crystal	space group	functional	result
cubic Nb6SbTe	Pm-3, #200	r2SCAN	unit cell volume (Z = 1) 146.6 Å³
trigonal MgGeNSb	P3m1, #156	PBE	unit cell volume 85.23 Å³; number of formula units Z 1
trigonal diindium selenide (In2Se)	P-3m1, #164	MACE-MPA-0 (machine-learned potential)	unit cell volume (Z = 1) 85.84 Å³
tetragonal TiTaRe	I4mm, #107	r2SCAN	unit cell volume (Z = 2) 97.14 Å³
beta-divanadium nitride	-	SCAN+rVV10	unit cell volume 92.53 Å³; number of atoms in the cell 9; volume per atom 10.28 Å³
tetragonal Sc2ZnGe2	P4/mbm, #127	r2SCAN	unit cell volume 181.0 Å³; number of formula units Z 2; volume per atom 18.10 Å³
cubic WFeCo4	F-43m, #216	PBEsol	unit cell volume 267.9 Å³; number of atoms in the cell 24
orthorhombic CdHgS2	Pmm2, #25	PET-OMat-S (machine-learned potential)	unit cell volume 318.7 Å³; number of formula units Z 3
half-Heusler TiRhSb	F-43m	r2SCAN	unit cell volume (12 atoms) 227.8 Å³
tetragonal VNbTiRu3	P4mm, #99	MACE-MPA-0 (machine-learned potential)	unit cell volume 88.84 Å³; number of formula units Z 1
TaGe2	P6222	RPBE	unit cell volume 150.4 Å³; number of atoms in the cell 9; volume per atom 16.72 Å³
TaPtGa	P63/mmc	PET-OMat-S (machine-learned potential)	unit cell volume 96.09 Å³; number of atoms in the cell 6
BaNiO3-type barium zirconium selenide	-	MACE-MPA-0 (machine-learned potential)	unit cell volume 295.5 Å³; number of atoms in the cell 10; volume per atom 29.55 Å³
Rb2Ba4Sr2Ti7O20Cl2	Fmm2	r2SCAN+rVV10	unit cell volume (Z = 4) 2065 Å³
ScV2Pd9	P4/mmm	r2SCAN	unit cell volume (12 atoms) 179.3 Å³
LiDyOF2	Cmcm	r2SCAN	unit cell volume 232.0 Å³; number of formula units Z 4; volume per atom 11.60 Å³